We ran r²SCAN on YNi2Ge3 in I4/mmm and found that its stiffness coefficient c11 is 212 GPa, its stiffness coefficient c12 is 37.4 GPa, its stiffness coefficient c13 is 101 GPa, its stiffness coefficient c33 is 207 GPa, its stiffness coefficient c44 is 68.9 GPa and its stiffness coefficient c66 is 48.8 GPa.
When Cu2In2O5 in Pna21 is calculated with r²SCAN, the stiffness coefficient c44 is 54.8 GPa, the stiffness coefficient c55 is 77.4 GPa and the stiffness coefficient c66 is 32.2 GPa.
When Au3Sn2Bi2 in C2/m is calculated with r2SCAN+rVV10, the stiffness coefficient c44 is 17.3 GPa, the stiffness coefficient c55 is 23.8 GPa, the stiffness coefficient c66 is 24.5 GPa, the stiffness coefficient c15 is -6.9 GPa, the stiffness coefficient c25 is 5.4 GPa and the stiffness coefficient c35 is -1.3 GPa.
We ran r²SCAN on BiAlS2 in C2/c and found that its stiffness coefficient c46 is -8.2 GPa.
We ran r2SCAN+rVV10 on Sc4SnSbTe2 in P2/m and found that its stiffness coefficient c46 is 18.3 GPa.
We ran r²SCAN on La2Pt4GeSi3 in P-4m2 and found that its stiffness coefficient c11 is 235 GPa, its stiffness coefficient c12 is 80.1 GPa, its stiffness coefficient c13 is 125 GPa, its stiffness coefficient c33 is 222 GPa, its stiffness coefficient c44 is 72.2 GPa and its stiffness coefficient c66 is 26.8 GPa.
When C7H8ClCuN3O2 in P-1 is calculated with r2SCAN+rVV10, the stiffness coefficient c24 is 3.1 GPa, the stiffness coefficient c25 is 3.3 GPa, the stiffness coefficient c26 is 17.4 GPa, the stiffness coefficient c34 is -1.3 GPa, the stiffness coefficient c35 is 6.0 GPa and the stiffness coefficient c36 is 1.3 GPa.
We ran r²SCAN on Bi3NbO7 in P-1 and found that its stiffness coefficient c11 is 156 GPa, its stiffness coefficient c12 is 39.0 GPa, its stiffness coefficient c13 is 50.2 GPa, its stiffness coefficient c22 is 123 GPa, its stiffness coefficient c23 is 69.3 GPa and its stiffness coefficient c33 is 211 GPa.
When MoMnAs2 in Pmn21 is calculated with r²SCAN, the stiffness coefficient c44 is 101 GPa, the stiffness coefficient c55 is 80.1 GPa and the stiffness coefficient c66 is 118 GPa.
When KH2PO4 in P-1 is calculated with r²SCAN, the stiffness coefficient c44 is 11.5 GPa, the stiffness coefficient c55 is 14.8 GPa, the stiffness coefficient c66 is 14.3 GPa, the stiffness coefficient c14 is -1.7 GPa, the stiffness coefficient c15 is -0.9 GPa and the stiffness coefficient c16 is 5.0 GPa.
We ran r2SCAN+rVV10 on Ba4PtCuZn2 in P-6m2 and found that its stiffness coefficient c11 is 32.3 GPa, its stiffness coefficient c12 is 19.9 GPa, its stiffness coefficient c13 is 7.3 GPa, its stiffness coefficient c33 is 14.1 GPa and its stiffness coefficient c44 is 2.8 GPa.
We ran r²SCAN on Ag4Zn2Ga in Cmmm and found that its stiffness coefficient c11 is 114 GPa, its stiffness coefficient c12 is 92.0 GPa, its stiffness coefficient c13 is 69.1 GPa, its stiffness coefficient c22 is 120 GPa, its stiffness coefficient c23 is 79.8 GPa and its stiffness coefficient c33 is 115 GPa.
We ran r2SCAN+rVV10 on C12H12BN8O4PbRe in P-1 and found that its stiffness coefficient c11 is 32.7 GPa, its stiffness coefficient c12 is 13.1 GPa, its stiffness coefficient c13 is 13.1 GPa, its stiffness coefficient c22 is 21.4 GPa, its stiffness coefficient c23 is 8.3 GPa and its stiffness coefficient c33 is 30.3 GPa.
When Sr2CoGaO5 in Cmc21 is calculated with r2SCAN+U, the stiffness coefficient c44 is 58.5 GPa, the stiffness coefficient c55 is 62.1 GPa and the stiffness coefficient c66 is 67.3 GPa.
When AlB2-type YB2 is calculated with r²SCAN, the stiffness coefficient c11 is 369 GPa, the stiffness coefficient c12 is 51.5 GPa, the stiffness coefficient c13 is 77.1 GPa, the stiffness coefficient c33 is 358 GPa and the stiffness coefficient c44 is 167 GPa.
We ran r²SCAN on Ca2PtZn in P21/m and found that its stiffness coefficient c11 is 77.5 GPa, its stiffness coefficient c12 is 39.7 GPa, its stiffness coefficient c13 is 30.9 GPa, its stiffness coefficient c22 is 84.0 GPa, its stiffness coefficient c23 is 38.1 GPa and its stiffness coefficient c33 is 68.1 GPa.